Formula & Space group & Case & Functional & Electronic heat capacity coefficient γ [mJ/(mol K²)] \\
\hline
ScNi2InN & P4/mmm & - & PBEsol+DMFT & 8.715 \\
Co$_{4}$Cr & I4/m & - & PBEsol+DMFT & 40.990 \\
Fe$_{6}$Ge$_{2}$Si & P-62m & - & PBEsol+DMFT & 229.41 \\
CuHf$_{2}$Mo & P4/mmm & - & PBEsol+DMFT & 8.604 \\
PPtRu & F-43m & - & PBEsol+DMFT & 2.601 \\
IrNi4 & I4/m & (100) surface, 8.4 Å film & PBEsol+DMFT & 55.35 \\
Fe4ZnGa & C2/m & (100) surface, 7.0 Å film & PBEsol+DMFT & 57.420 \\
Ru5Pt3 & C2/m & - & PBEsol+DMFT & 23.496 \\